Computed values

| compound | symmetry | method | result |
|---|---|---|---|
| CaH4O2BrCl | Imm2 | MACE-MPA-0 (machine-learned potential) | unit cell volume (Z = 2) 334.8 Å³ |
| triclinic As3 Ge1 P1 Si1 Zn2 | P1, no. 1 | WC | unit cell volume 173.4 Å³; number of formula units Z 1 |
| tetragonal Bi1 N2 Th2 | I4/mmm, no. 139 | GGA-PBEsol | conventional cell volume (Z = 2) 225.7 Å³ |
| AlTaN2O | C2/m | GGA-PBEsol | unit cell volume (20 atoms) 235.3 Å³ |
| rhombohedral Al1 Sb4 Y3 | R3m, no. 160 | r2SCAN+rVV10 | cell volume V (hexagonal axes) 712.8 Å³; number of atoms in the cell 24 |
| γ-CuBr | - | GFN1-xTB (tight binding) | unit cell volume 196.0 Å³; number of formula units Z 4; volume per atom 24.50 Å³ |
| cubic Al4 Ba1 C1 Mg1 Se6 | F-43m, no. 216 | r²SCAN | cell volume 1179 Å³; number of formula units Z 4 |
| tetragonal Hf3 Nd1 S6 | I41/amd, no. 141 | r²SCAN | unit cell volume (80 atoms) 1793 Å³ |
| CrPtSb | F-43m | r²SCAN | unit cell volume 238.3 Å³; number of formula units Z 4 |
| monoclinic Nb5 Se8 Sr1 | C2/m, no. 12 | r²SCAN | unit cell volume (Z = 2) 588.3 Å³ |
| B20 FeGe | P213, no. 198 | GGA-PBEsol | cell volume V (8 atoms) 97.12 Å³ |
| triclinic B1 Be1 Li1 O3 | P-1, no. 2 | PBE0 | unit-cell volume (Z = 2) 101.6 Å³ |
| hexagonal B1 O3 Rb1 Sr1 | P63/mmc, no. 194 | r²SCAN | unit cell volume 187.8 Å³; number of atoms in the cell 12 |
| hexagonal C1 Ge2 Si1 | P-6m2, no. 187 | rVV10 | cell volume 90.60 Å³; number of atoms in the cell 4 |
| hexagonal Nb3 S6 Zr1 | P6322, no. 182 | r²SCAN | cell volume V (20 atoms) 383.6 Å³ |
| tetragonal Co1 Sn2 | I4/mcm, no. 140 | BEEF-vdW | unit cell volume 226.2 Å³; number of formula units Z 4 |
| NO2 | P-1 | SevenNet-l3i5+D3(BJ) (machine-learned potential) | unit cell volume (Z = 2) 78.42 Å³ |
| rhombohedral Co6 Cu3 Se8 | R-3m, no. 166 | r²SCAN | cell volume V (hexagonal axes) 980.2 Å³; number of atoms in the cell 51 |
| rhombohedral C1 Hf2 Se1 | R3m, no. 160 | r²SCAN | cell volume (hexagonal axes) 189.8 Å³; number of formula units Z 3 |
| rhombohedral Bi1 K1 Te2 | R-3m, no. 166 | DFT-LDA | conventional cell volume (hexagonal axes) 417.7 Å³; number of atoms in the cell 12 |
| AlB2-type ScB2 | P6/mmm | PET-MAD-S 1.6 (machine-learned potential) | volume of the conventional unit cell 30.14 Å³; number of atoms in the cell 3 |
| trigonal C1 Mo4 N4 Ta1 | P3m1, no. 156 | SevenNet-0 (machine-learned potential) | unit-cell volume 104.6 Å³; number of formula units Z 1 |
| trigonal C1 Mn2 | P-31m, no. 162 | r²SCAN | cell volume 93.51 Å³; number of formula units Z 3 |
| Ca2BiAlO6 | P21/c | r2SCAN+rVV10 | unit cell volume (20 atoms) 232.6 Å³ |
| rhombohedral Ba2 I2 Pt1 | R-3m, no. 166 | optB86b-vdW | cell volume V (hexagonal axes) 626.1 Å³; number of formula units Z 3 |
| orthorhombic Li6 Si1 Ti1 | Pmmn, no. 59 | r²SCAN | cell volume V 925.9 Å³; number of atoms in the cell 48 |
| rhombohedral Cd1 S1 Se4 Zn4 | R3m, no. 160 | r2SCAN+rVV10 | unit cell volume (hexagonal axes) 687.6 Å³; number of formula units Z 3 |
| tetragonal Ba2 Cu2 La1 O8 Ta1 | P4/mmm, no. 123 | r²SCAN | volume of the conventional unit cell (Z = 1) 190.3 Å³ |
| CdPbAs2 | Ama2 | WC | cell volume V 940.3 Å³; number of formula units Z 8 |
| monoclinic Ge1 Sn1 | P2/c, no. 13 | GGA-PBE | volume of the unit cell 95.59 Å³; number of formula units Z 2; volume per atom 23.90 Å³ |
| monoclinic ordered Ba0.75Ca0.25AgSn | C2, no. 5 | GGA-PBEsol | volume of the unit cell (24 atoms) 659.2 Å³; volume per atom 27.47 Å³ |
| orthorhombic Fe1 Se1 Te1 | Pmn21, no. 31 | r²SCAN | volume of the conventional unit cell (6 atoms) 134.0 Å³; volume per atom 22.33 Å³ |